Computed values

We ran r2SCAN+rVV10 on HgIn2Se2Br3 (P-1) and found that its density ρ is 5.37 g/cc, its energy above the convex hull of competing phases is 69 meV per atom and its cohesive energy (E_coh) is 2.68 eV/atom.
When CaNb2O4 (Pbcm) is calculated with r2SCAN, the density ρ is 5.47 g/cc and the cohesive energy (E_coh) is 6.67 eV/atom.
We ran r2SCAN on Sc2TiWN5H (P1) and found that its density ρ is 6.37 g/cc, its cohesive energy (E_coh) is 6.05 eV/atom and its electronic DOS g(EF) is 0.22 per eV per atom.
When non-crystalline Ga0.12Ge0.06As0.1Se0.72 is calculated with r2SCAN+rVV10 (remark: a learned potential made the glass), the density ρ is 4.422 g/cc, the elastic modulus (E) is 18.441 GPa, the mean coordination number (MCN) is 2.570, the average distance between bonded atoms is 2.402 angstrom and the per-atom formation energy is -0.192 eV/atom.
We ran PBEsol on Nb2CS MAX phase (P63/mmc) and found that its density ρ is 7.14 g/cc, its energy above the convex hull of competing phases is -2 meV per atom and its electronic DOS g(EF) is 0.39 per eV per atom.
When silicon tetrahydride (I-43m) (-0.8% (111) biaxial strain) is calculated with HSE06+D3, the density ρ is 0.769 g/cc, the mean nearest-neighbour distance is 1.480 angstrom, the shortest H nearest-neighbour distance is 1.480 angstrom and the longest H–neighbour distance in the first coordination sphere is 1.481 angstrom.
When nickel(II) dichromate (P21/c) is calculated with r2SCAN+U, the density ρ is 3.12 g/cc and the energy above the convex hull of competing phases is 15 meV per atom.
We ran r2SCAN on Ni6B5 (Cmcm) and found that its density ρ is 7.51 g/cc, its energy above the convex hull of competing phases is 36 meV per atom, its cohesive energy (E_coh) is 5.59 eV/atom and its electronic DOS g(EF) is 0.34 per eV per atom.